Formula; Symmetry; Case; Functional; Result
ordered CaZnGe0.5Sn0.5; P-6m2; -; DFT-r2SCAN; "density of electronic states g(E) within roughly 0.2 eV on either side of the Fermi level 0.196 states/eV per atom; VRH shear modulus G 37.43 GPa; Young's modulus (Voigt–Reuss–Hill average) 90.06 GPa; elastic stiffness c11 135.0 GPa; elastic stiffness c12 39.90 GPa; elastic stiffness c13 23.95 GPa"
Bi2Sn2Mg; Cmc21; fixed MgSn2Sb2 cell; optB88-vdW; density of electronic states g(E) within roughly 0.2 eV on either side of the Fermi level 0.323 states/eV per atom
PtCoBaP2; I-4m2; -; DFT-PBEsol; "density of electronic states g(E) within roughly 0.2 eV on either side of the Fermi level 0.688 states/eV per atom; electron spin polarization in an energy window around E_F 9.09 %; VRH shear modulus G 43.75 GPa; Young's modulus (Voigt–Reuss–Hill average) 112.5 GPa; elastic stiffness c11 159.4 GPa; elastic stiffness c12 46.31 GPa"
FeLuSi; P4/nmm; -; r2SCAN+rVV10; density of electronic states g(E) within roughly 0.2 eV on either side of the Fermi level 0.677 states/eV per atom